compound; space group; method; direct optical absorption onset E_onset at 10 μm⁻¹ [eV]; 589 nm absorption coefficient due to k-conserving transitions [per μm]; photovoltaic efficiency limit of a 0.5 μm film from direct optical transitions [%]
Cs₂NaCeCl₆; Fm3̄m, no. 225; r2SCAN+U shifted to the HSE06 gap; 8.00; 0.00; 0.0
C17H15ClO; P-1; r2SCAN+rVV10 shifted to the HSE06 gap; 3.20; 0.00; 4.2
(NH₄)₂NaFeF₆; Fm3̄m, no. 225; r2SCAN+U shifted to the HSE06 gap; 6.46; 0.00; 0.0
cubic Sb₂O₃; -; r2SCAN+rVV10 shifted to the HSE06 gap; 4.51; 0.00; 0.0
Cs₂PaCl₆; Fm3̄m, no. 225; r2SCAN+rVV10 shifted to the HSE06 gap; 6.81; 0.00; 0.0
Fr₂LaInBr₆; Fm3̄m, no. 225; r2SCAN+rVV10 shifted to the HSE06 gap; 3.68; 0.00; 1.3
NaMgCoH₆; F4̄3m, no. 216; r2SCAN shifted to the HSE06 gap; 6.80; 0.00; 0.0
Ni₂TiO₄; Fd3̄m, no. 227; r2SCAN+U shifted to the HSE06 gap; 5.15; 0.00; 0.0